DFT results

Y$_8$CN$_3$ (space group R$\bar{3}$m)
functional: r²SCAN, for the best-conducting or the mean polarisation
remark: above a zero of ε1 at 0.95 eV that is too damped to count
energy of the first plasmon for the polarisation of highest conductivity or averaged over polarisations: 12.74 eV

ZnIn$_{22}$SnO$_{32}$ (space group P$\bar{4}$2m), wavelength: 555, thickness: 200
functional: r²SCAN+rVV10, for the best-conducting or the mean polarisation
remark: above a zero of ε1 at 1.55 eV that is too damped to count
energy of the first plasmon for the polarisation of highest conductivity or averaged over polarisations: 16.65 eV

BaSnSb$_2$ (space group I4/mcm)
functional: r²SCAN+rVV10, for the best-conducting or the mean polarisation
remark: above a zero of ε1 at 0.37 eV that is too damped to count
energy of the first plasmon for the polarisation of highest conductivity or averaged over polarisations: 11.64 eV

Fe$_7$Ga (space group P4/mmm)
functional: r²SCAN+rVV10, for the best-conducting or the mean polarisation
remark: above a zero of ε1 at 2.03 eV that is too damped to count
energy of the first plasmon for the polarisation of highest conductivity or averaged over polarisations: 16.28 eV